DFT results

When ordered RhSb0.75As0.25 [No. 6] is calculated with r2SCAN, the volume is 17.9 Å³/atom.